First-principles data

At the MACE-MPA-0 (machine-learned potential) level, Pd2AuZn6 [P-62m] shows a min. optical phonon freq. at Γ (imag. as negative) of 30.64 cm⁻¹.
At the r2SCAN with HSE06 band edges level, interstitial Sr (Sr_i) in Sr4Cu2O7 [P21/c] (in equilibrium with the competing phases the host would decompose into) (remark: further charges may be stable) shows a charge-state +2 formation energy (E_F at the VB maximum) of 2.57 eV.
At the r²SCAN level, LaYMg [Cmcm] shows an average La Bader charge of 0.14 e, an average Y Bader charge of 0.61 e and an average Mg Bader charge of -0.76 e.
According to r2SCAN, Reuss's bound at 300 K, Sr3MgSi2O8 (tristrontium magnesium disilicate) [C2/c] has a B_R (300 K, r2SCAN) of 103.3 GPa.
At the r2SCAN+rVV10 level, P63/mmc Ti(0001) on F-43m InP(110) shows a closest atomic contact across the interface of 2.36 Å and an interfacial dipole energy of 0.237 eV.
According to r2SCAN+rVV10, BaO (100) (Fm-3m)/NbRuSb (100) (F-43m) has an interface separation energy of 0.973 J/m^2, a closest atomic contact across the interface of 2.08 Å and an interfacial dipole energy of -1.89 eV.
According to r2SCAN+rVV10, YBe3As3 [R-3] has a formation energy from the elements of -0.66 eV atom⁻¹.
At the r²SCAN level, SrCuP [P63/mmc] shows an ε″ (interband, 3 eV) of 11 and an ε″ (interband, 5 eV) of 6.6.